DFT results

Compound; Space group; Theory; Result
BiRuO3; R3c; MACE-MPA-0 (machine-learned potential); "unit cell volume (hexagonal axes, 30 atoms) 383.5 Å³; volume per atom 12.78 Å³"
LiScTl; P-6m2; r2SCAN; unit cell volume (Z = 1) 62.76 Å³
nickel trialuminide; Pmmm; BEEF-vdW; "unit cell volume 56.79 Å³; number of formula units Z 1"
MgZn2O3; P3m1; MACE-MPA-0 (machine-learned potential); "unit cell volume 74.13 Å³; number of atoms in the cell 6; volume per atom 12.35 Å³"
Pb6SSe3Te2; Pmm2; PBEsol; "unit cell volume 355.4 Å³; number of atoms in the cell 12"
Hg2Mo2NiIr3; I4mm; SG4; "unit cell volume 244.7 Å³; number of formula units Z 2"
NaZnBi; P4/nmm; r²SCAN+rVV10; "unit cell volume (Z = 2) 151.7 Å³; volume per atom 25.28 Å³"
wurtzite cadmium oxide; -; PBE; "unit cell volume 68.76 Å³; number of atoms in the cell 4"
Hf5Te4; I4/m; r²SCAN+rVV10; "unit cell volume 429.1 Å³; number of formula units Z 2; volume per atom 23.84 Å³"
ScIrSi3; I4mm; PBEsol; unit cell volume (10 atoms) 160.4 Å³
KHgCoCl5; C2/c; r²SCAN+U+rVV10; "unit cell volume 854.7 Å³; number of formula units Z 4"
τ-MnAl; P4/mmm; LDA; unit cell volume (Z = 1) 24.57 Å³
BaPt3GeSi; Cmcm; r2SCAN; "unit cell volume 534.5 Å³; number of atoms in the cell 24"
ordered Cs0.5Rb0.5SnCl3; P4/mmm; PET-OMAD-S+D3(BJ) (machine-learned potential); "unit cell volume 321.1 Å³; number of atoms in the cell 10"
Si3C2Ge; P3m1; PBEsol; "unit cell volume 155.7 Å³; number of formula units Z 2"
K4H3F; I4/mmm; PBEsol; "unit cell volume 334.5 Å³; number of atoms in the cell 16"
TiTa2Si6; C222; PW91; unit cell volume (Z = 2) 262.6 Å³
Pt5GaAs; P4/mmm; r2SCAN; "unit cell volume 110.4 Å³; number of atoms in the cell 7; volume per atom 15.77 Å³"
In3PAsSb; Cm; PET-OMAD-S (machine-learned potential); "unit cell volume 349.7 Å³; number of atoms in the cell 12"
YAl4N5; I4/mmm; PBEsol; "unit cell volume 197.7 Å³; number of formula units Z 2"
NbIrSi; F-43m; MS-B86bl; "unit cell volume 206.0 Å³; number of atoms in the cell 12"
MoGeSi; Cmmm; r2SCAN; unit cell volume (12 atoms) 170.6 Å³
alpha-quartz-type iron phosphate; P3_121; r²SCAN+U; unit cell volume (18 atoms) 249.1 Å³
ordered YAl0.5In0.5O3; P2_1/c; r2SCAN; "unit cell volume 230.7 Å³; number of atoms in the cell 20; volume per atom 11.54 Å³"
pyrite-type ruthenium ditelluride; -; PET-OMat-S (machine-learned potential); "unit cell volume (Z = 4) 268.8 Å³; volume per atom 22.40 Å³"
LaMo2B2; I4/mmm; optB88-vdW; unit cell volume (10 atoms) 158.0 Å³
MgIn2Sn; Cmmm; PBEsol; "unit cell volume (8 atoms) 197.8 Å³; volume per atom 24.73 Å³"
ordered Na0.5Li0.5S; P3m1; PBEsol; unit cell volume (8 atoms) 151.8 Å³
IrCo4Ni2; Cm; LDA; "unit cell volume (14 atoms) 149.2 Å³; volume per atom 10.66 Å³"
Be3AsN; Pm-3m; r2SCAN; "unit cell volume 46.75 Å³; number of formula units Z 1; volume per atom 9.350 Å³"
Nd3PbN; Pm-3m; MACE-MPA-0 (machine-learned potential); "unit cell volume 127.3 Å³; number of atoms in the cell 5"
In2C3Te3; P-3m1; r²SCAN+rVV10; "unit cell volume 398.6 Å³; number of formula units Z 2; volume per atom 24.91 Å³"